Calculations on ordered MoS0.5Se1.5 [P3m1] with r2SCAN+D3(BJ) yield a lowest optical phonon frequency at Γ (imaginary shown as negative) of 27.52 cm-1.
Calculations on MoSiTi2 [Ama2] with PET-MAD-S 1.6 (machine-learned potential) yield a lowest optical phonon frequency at Γ (imaginary shown as negative) of 156.4 cm-1.
With DFT (r2SCAN), we obtain for LaPdMnGe2 [I-4m2] (+1% biaxial strain in the (110) plane) a lowest optical phonon frequency at Γ (imaginary shown as negative) of 70.56 cm-1.
With SevenNet-0 (machine-learned potential), we obtain for AlAs2Ga2InSb2 [Cm] (under uniaxial strain of -3% in the [001] direction, other dimensions fixed) a lowest optical phonon frequency at Γ (imaginary shown as negative) of 49.85 cm-1.
With DFT (r2SCAN), we obtain for AlN3Sc2 [I4/mmm] (under 4.5 GPa pressure) a lowest optical phonon frequency at Γ (imaginary shown as negative) of 95.74 cm-1.
With PET-MAD-S 1.6 (machine-learned potential), we obtain for ClI5In2KSc [P1] a lowest optical phonon frequency at Γ (imaginary shown as negative) of 23.49 cm-1.
Calculations on Ca3GeO8Sr3 [C2/m] (under biaxial strain of +1.5% in the (001) plane) with DFT (PBEsol) yield a lowest optical phonon frequency at Γ (imaginary shown as negative) of 68.73 cm-1, a relative permittivity εr (electronic contribution, averaged over directions) of 3.706 and a long-wavelength index of refraction (isotropic average) of 1.925.
With MACE-MPA-0 (machine-learned potential), we obtain for Mn2Ni5Si [Pbam] a lowest optical phonon frequency at Γ (imaginary shown as negative) of 73.87 cm-1.
Calculations on 1T-NbTe2 (under 2 GPa pressure) with r2SCAN+D3(BJ) yield a lowest optical phonon frequency at Γ (imaginary shown as negative) of 116.2 cm-1.
With hybrid DFT (HSE06), we obtain for GaInO6Sc2 [P-3m1] (uniaxial strain ε = -2% along [0001]) a lowest optical phonon frequency at Γ (imaginary shown as negative) of 67.89 cm-1.
With hybrid DFT (HSE06), we obtain for BiYZr [P4/nmm] a lowest optical phonon frequency at Γ (imaginary shown as negative) of 68.45 cm-1.
Calculations on chalcopyrite CuInTe2 (uniaxial strain ε = -3% along [100]) with DFT (r2SCAN) yield a lowest optical phonon frequency at Γ (imaginary shown as negative) of 50.57 cm-1.
With DFT (PBEsol), we obtain for GaPtScTi [P4mm] a lowest optical phonon frequency at Γ (imaginary shown as negative) of 99.02 cm-1, a basal-plane ρe-ph at 300 K of 53.70 μΩ cm, a phonon contribution to the c-axis resistivity at 300 K of 29.75 μΩ cm, an electron-phonon interaction constant lambda of 0.400 and an electron mean free path λ (300 K) of 3.468 nm.
With HISS, we obtain for Ga2S2Te2Zn [C2] a lowest optical phonon frequency at Γ (imaginary shown as negative) of 71.10 cm-1.
With DFT (PBEsol), we obtain for Al6BaCu [P4/mmm] a lowest optical phonon frequency at Γ (imaginary shown as negative) of 85.72 cm-1, a basal-plane ρe-ph at 300 K of 12.25 μΩ cm, a phonon contribution to the c-axis resistivity at 300 K of 33.03 μΩ cm, an electron-phonon interaction constant lambda of 0.288 and an electron mean free path λ (300 K) of 13.18 nm.
Calculations on Mg2S3SeZn2 [P3m1] with DFT (PBEsol) yield a lowest optical phonon frequency at Γ (imaginary shown as negative) of 39.84 cm-1.